AgBe2AlTe4 (space group No. 31) | r2SCAN+rVV10 | energy above the convex hull of competing phases: 33 meV/atom
Ba2FeSnO6 (space group No. 123) | r2SCAN+U | total magnetic moment per atom: 0.40 μ_B/atom
C6H12MnN8O4 (space group No. 2) | r2SCAN+rVV10 and HSE06 | low-frequency dielectric constant: 4.6
BeCdZn2Se4 (space group No. 160) | PBEsol (remark: without LO-TO splitting) | top zone-centre optical mode: 523 1/cm
Sn2SiC (space group No. 8) | MACE-MPA-0 (machine-learned potential) | max. Γ phonon freq. (computed cell): 478.4 1/cm
Bi2NiGeO6 (space group R3), at 300 K | r2SCAN+U | κph: 3.9 W m-1 K-1 | lattice thermal conductivity without isotope scattering: 3.9 W m-1 K-1 | lattice thermal conductivity κL for 100 nm grains: 2.5 W m-1 K-1 | phonon thermal diffusivity Dph: 1.4 mm²/s | isochoric heat capacity Cv: 2.78 MJ/(m³ K) | heat-capacity-weighted mean anharmonic linewidth relative to frequency (%): 4.1
In4NAs3 (space group P3m1), at 4.5 GPa | AM05 | atomic volume: 23.4 A^3/atom
Sr2Rh4IrSb3 (space group No. 115) | r2SCAN | principal EFG component Vzz at the Sr site: 1.47 ×10²¹ V/m² | EFG asymmetry (Sr): 0.86 | magnitude of the Sr quadrupole coupling constant: 10.9 MHz | maximum strontium nuclear quadrupole resonance (NQR) frequency: 1.70 MHz
ReRh2 (space group No. 71) | r2SCAN | lowest optical phonon frequency at Γ (imaginary shown as negative): 133.9 1/cm
ZrMoSi (space group I4/mmm) | r2SCAN | D_calc: 6.936 g cm⁻³ | nearest-neighbor distance averaged over all atoms: 2.696 angstrom | length of lattice vector a: 3.787 angstrom | cell length c: 14.37 angstrom | average nearest-neighbor distance at the 8-coordinate Mo site: 2.674 angstrom
RaLa2H8 (space group Immm) | r2SCAN | m*h,a: 0.38 m_0 | hole effective mass along the c axis: 0.93 m_0 | hole effective mass along b: 2.3 m_0
BaCaMnTe3 (space group No. 63), neutral manganese-on-tellurium antisite defect (6-fold site), periodic cell with 36 atoms | HSE06 (remark: not the ground state) | calculated widest band gap in the vicinity of the Fermi level: 0.783 eV | calculated occupied-unoccupied gap: 0.663 eV | total spin moment per cell: 33 μB | largest single-site spin moment (m_max): 4.580 μB
La2Cu2Zn (space group No. 65) | r2SCAN | interband contribution to ε2 at 3 eV: 7.8 | interband contribution to ε2 at 5 eV: 6.3
ordered Hf0.5Zr0.5O2 (space group No. 7), silicon-gallium pair (Si_{Hf}–Ga_{Hf}), modeled as an ordered alloy | HSE06 (remark: some electrons of Ga_Hf–Si_Hf(-3) may be the host's own; some electrons of Ga_Hf(-3) may be the host's own; the host may rearrange around Ga_Hf(-3); some electrons of Si_Hf(-2) may be the host's own) | pair binding energy (EF at the CBM, positive means attraction): -0.36 eV
Zr2Rh5Ga (space group No. 55) | r2SCAN | principal EFG component Vzz at the Zr site: 1.36 ×10²¹ V/m² | EFG asymmetry (Zr): 0.39 | magnitude of the Zr quadrupole coupling constant: 5.77 MHz | maximum zirconium nuclear quadrupole resonance (NQR) frequency: 1.68 MHz | principal EFG component Vzz at the Ga site: 3.44 ×10²¹ V/m² | EFG asymmetry (Ga): 0.85
Na2Ag2Br5 (space group Ima2) | HSE06 | calculated band gap: 0.00 eV
La3Ni4Ge4 (space group No. 71) | r2SCAN | ε′(633 nm): 0.76 | absorptive part ε2 of the complex permittivity for 633 nm light: 12
Sr3(BO3)2 (space group R-3c) | r2SCAN+U ΔSCF | ΔE_Stokes(Ce³⁺): 0.36 eV
K2Al2O3F2 (space group No. 12) | r2SCAN | enthalpy of formation: -3.12 eV atom⁻¹
GaAl3O6 (space group R-3) | r2SCAN | axial thermal expansivity (1/a)(da/dT) at 300 K: 5.6 ppm/°C | b-axis CTE at 300 K: 5.6 ppm/°C | coefficient of thermal expansion (CTE) in the c direction at 300 K: 6.6 ppm/°C
Y2Au3Al4Si (space group No. 115) | r2SCAN | first-neighbor distance r(Au–Al): 2.43 angstrom | first-neighbor distance r(Al–Si): 2.56 angstrom | first-neighbor distance r(Y–Al): 3.22 angstrom
Th6Mn23-type Y6Fe23 | r2SCAN | L*: 77 | colour parameter a*: 1 | CIELAB b*: 0.00 | CIELAB chroma C*: 1
La2Pd3Sb (space group No. 194) | r2SCAN | L*: 78 | colour parameter a*: 0.00 | CIELAB b*: 2 | CIELAB chroma C*: 2
YAu2Al2 (space group No. 139) | PBEsol | intrinsic resistivity at 300 K: 17.0 μΩ-cm